Computed values

Calculations on the V_Cu–N_O pair in cuprite Cu2O with HSE yield a net spin moment (charge 0) of 2 μB and a net spin moment (charge -1) of 1 μB.
With HSE, we obtain for the Mg_Hf–Ga_Hf pair in ordered Hf0.5Zr0.5O2 (Pc, monoclinic) (an ordered alloy) (remark: the host may rearrange around Ga_Hf–Mg_Hf(-1)) a net spin moment (charge -1) of 0 μB.
Calculations on Mg on Ga's site next to Se on As's site in zinc-blende GaAs (F-43m) with HSE yield a net spin moment (charge 0) of 0 μB.
Calculations on V_F in cubic CaF2 (Fm-3m, cubic) with HSE yield a net spin moment (charge +1) of 0 μB, a net spin moment (charge 0) of 1 μB and a net spin moment (charge -1) of 0 μB.
Calculations on the V_Si–F_O pair in zircon-type ZrSiO4 with HSE (remark: F_O–v_Si can rearrange into a lower defect) yield a net spin moment (charge 0) of 1 μB and a net spin moment (charge -3) of 0 μB.
Calculations on S_O in bixbyite In2O3 with HSE (remark: the host may rearrange around S_O(+4); S_O(+4) may not be converged) yield a net spin moment (charge +4) of 0 μB.
Calculations on Ga_Ge in Ge with HSE yield a net spin moment (charge -1) of 0 μB.
Calculations on the F_i–N_O pair in monoclinic HfO2 (P2_1/c, monoclinic) with HSE (remark: N_O–F_i(+3) can rearrange into a lower defect; the host may rearrange around N_O–F_i(+3); N_O–F_i can rearrange into a lower defect) yield a net spin moment (charge +3) of 1 μB.
Calculations on the V_Y–N_O pair in cubic Y2O3 with HSE yield a net spin moment (charge +4) of 0 μB, a net spin moment (charge +2) of 0 μB, a net spin moment (charge +1) of 1 μB, a net spin moment (charge 0) of 2 μB and a net spin moment (charge -3) of 1 μB.
Calculations on the N_O–F_O pair in rutile SnO2 (P4_2/mnm, tetragonal) with HSE (remark: F_O–N_O(+6) can rearrange into a lower defect; F_O–N_O(+6) may not be converged; the host may rearrange around F_O–N_O(+6)) yield a net spin moment (charge +6) of 0 μB.
With HSE, we obtain for Sr on La's site next to a vacancy of O in rhombohedral LaAlO3 (R-3c) (remark: a level of Sr_La–v_O may be missing) a net spin moment (charge +1) of 0 μB, a net spin moment (charge 0) of 1 μB and a net spin moment (charge -1) of 0 μB.
With HSE, we obtain for the Be_i–Li_Ga pair in GaN (remark: Li_Ga–Be_i(0) can rearrange into a lower defect; Li_Ga–Be_i(0) is lower with its parts further apart; Li_Ga–Be_i can rearrange into a lower defect) a net spin moment (charge 0) of 0 μB.
Calculations on the Y_Zr–Ge_Zr pair in m-ZrO2 with HSE yield a net spin moment (charge 0) of 1 μB, a net spin moment (charge -1) of 0 μB and a net spin moment (charge -3) of 0 μB.
Calculations on the Ti_Al–O_N pair in AlN with HSE yield a net spin moment (charge +2) of 0 μB, a net spin moment (charge +1) of 1 μB, a net spin moment (charge 0) of 2 μB and a net spin moment (charge -1) of 3 μB.
With HSE, we obtain for the H_i–Al_Si pair in 3C-SiC a net spin moment (charge 0) of 0 μB.
With HSE, we obtain for La on Hf's site next to Y on Hf's site in HfSiO4 (I41/amd) a net spin moment (charge 0) of 2 μB, a net spin moment (charge -1) of 1 μB and a net spin moment (charge -2) of 0 μB.